Computed values

| compound | space group | theory | result |
|---|---|---|---|
| monoclinic Ga2Au8Si | #12 | DFT (r2SCAN) | ρλ along the worst axis 18.4 ×10⁻¹⁶ Ω m² |
| Y5Zr4Co4 | I4/m | DFT (r2SCAN) | ρλ along the worst axis 44.0 ×10⁻¹⁶ Ω m²; spin polarization P of the electric current 12 % |
| rhombohedral Mo6ScS8 | #148 | DFT (r2SCAN) | ρλ along the worst axis 103 ×10⁻¹⁶ Ω m² |
| orthorhombic FeB | #63 | DFT (r2SCAN) | ρλ along the worst axis 10.5 ×10⁻¹⁶ Ω m²; spin polarization P of the electric current 11 % |
| SrScP | P4/nmm | r²SCAN+rVV10 | ρλ along the worst axis 226 ×10⁻¹⁶ Ω m² |
| monoclinic Ir3Te4Se2 | #12 | DFT (r2SCAN) | ρλ along the worst axis 167 ×10⁻¹⁶ Ω m² |
| orthorhombic GaPdTb | #62 | DFT (r2SCAN) | ρλ along the worst axis 24.8 ×10⁻¹⁶ Ω m² |
| monoclinic Nb3Hf2MgN6 | #12 | DFT (r2SCAN) | ρλ along the worst axis 31.9 ×10⁻¹⁶ Ω m² |
| orthorhombic Zn2Co4Fe | #65 | DFT (r2SCAN) | ρλ along the worst axis 15.1 ×10⁻¹⁶ Ω m²; spin polarization P of the electric current 76 % |
| rhombohedral AgPt2PdSc4 | #166 | DFT (r2SCAN) | ρλ along the worst axis 12.3 ×10⁻¹⁶ Ω m² |
| monoclinic RhTaTi3 | #12 | DFT (r2SCAN) | ρλ along the worst axis 24.2 ×10⁻¹⁶ Ω m² |
| rhombohedral RuNi2Sc4 | #166 | DFT (r2SCAN) | ρλ along the worst axis 14.9 ×10⁻¹⁶ Ω m² |
| NbS2 | R-3m | r²SCAN+rVV10 | ρλ along the worst axis 64.3 ×10⁻¹⁶ Ω m² |
| orthorhombic TaZr3Si2 | #42 | DFT (r2SCAN) | ρλ along the worst axis 45.1 ×10⁻¹⁶ Ω m² |
| orthorhombic NiZr4N2 | #63 | DFT (r2SCAN) | ρλ along the worst axis 28.0 ×10⁻¹⁶ Ω m² |
| orthorhombic Ni4Ge3Te | #25 | DFT (r2SCAN) | ρλ along the worst axis 12.6 ×10⁻¹⁶ Ω m² |
| VFe5 | P4/mmm | DFT (r2SCAN) | ρλ along the worst axis 12.3 ×10⁻¹⁶ Ω m²; spin polarization P of the electric current 2 % |
| triclinic W2V5Nb2 | #2 | DFT (r2SCAN) | ρλ along the worst axis 13.5 ×10⁻¹⁶ Ω m² |
| tetragonal AuRh4Mg5 | #123 | DFT (r2SCAN) | ρλ along the worst axis 13.9 ×10⁻¹⁶ Ω m² |
| hexagonal Cu4PdY | #187 | DFT (r2SCAN) | ρλ along the worst axis 14.3 ×10⁻¹⁶ Ω m² |
| monoclinic ZnCu4Ni | #12 | DFT (r2SCAN) | ρλ along the worst axis 9.62 ×10⁻¹⁶ Ω m² |
| orthorhombic ZnBa2N | #62 | r²SCAN+rVV10 | ρλ along the worst axis 47.7 ×10⁻¹⁶ Ω m² |
| orthorhombic Al2Cu5Ca | #71 | DFT (r2SCAN) | ρλ along the worst axis 14.0 ×10⁻¹⁶ Ω m² |
| monoclinic Ga2Ag3Ca2 | #12 | DFT (r2SCAN) | ρλ along the worst axis 41.5 ×10⁻¹⁶ Ω m² |
| tetragonal ordered Hf0.5Ti0.5N | #123 | DFT (r2SCAN) | ρλ along the worst axis 6.59 ×10⁻¹⁶ Ω m² |
| tetragonal Ir4HfSc3 | #139 | DFT (r2SCAN) | ρλ along the worst axis 44.5 ×10⁻¹⁶ Ω m² |
| orthorhombic Sn2Ag5Ba | #71 | DFT (r2SCAN) | ρλ along the worst axis 21.9 ×10⁻¹⁶ Ω m² |
| tetragonal Pd15Fe4Te | #123 | DFT (r2SCAN) | ρλ along the worst axis 31.5 ×10⁻¹⁶ Ω m²; spin polarization P of the electric current 52 % |
| tetragonal Fe3Ge | #139 | DFT (r2SCAN) | ρλ along the worst axis 9.05 ×10⁻¹⁶ Ω m²; spin polarization P of the electric current 67 % |
| tetragonal Cu2Ni5Co | #139 | DFT (r2SCAN) | ρλ along the worst axis 12.3 ×10⁻¹⁶ Ω m² |
| orthorhombic MoWNb | #42 | DFT (r2SCAN) | ρλ along the worst axis 9.05 ×10⁻¹⁶ Ω m² |
| orthorhombic La3Ge4 | #71 | DFT (r2SCAN) | ρλ along the worst axis 45.2 ×10⁻¹⁶ Ω m² |